Calculated properties

At the PBEsol level, W3Nb2 (R-3m) shows a unit cell volume (hexagonal axes) of 244.9 Å³, a number of formula units Z of 3 and a volume per atom of 16.33 Å³.
At the MACE-MPA-0 (machine-learned potential) level, LiHfZr2 (Pmm2) shows a cell volume (Z = 1) of 86.11 Å³.
At the PBEsol+D3 level, rhombohedral HgGeO3 (R-3c, rhombohedral) shows a conventional cell volume (hexagonal axes) of 322.8 Å³, a number of atoms in the cell of 30 and a volume per atom of 10.76 Å³.
At the HSE06 level, tetragonal ZnInAlS4 (I-4, tetragonal) shows a unit cell volume of 321.7 Å³ and a number of atoms in the cell of 14.
According to BEEF-vdW, tetragonal Rh3Ni3Ag2Al8 (P4/mmm, tetragonal) has a cell volume V (16 atoms) of 222.5 Å³.
According to PET-OMAD-S (machine-learned potential), Cd4SSeTe2 (Pm) has a unit cell volume of 241.4 Å³ and a number of formula units Z of 1.
According to BEEF-vdW, rhombohedral Al3Se2 (R-3m, rhombohedral) has a unit cell volume (hexagonal axes) of 307.6 Å³ and a number of formula units Z of 3.
At the PBEsol level, cubic NaLi3S2 (Pn-3m, cubic) shows a cell volume V of 209.6 Å³ and a number of formula units Z of 2.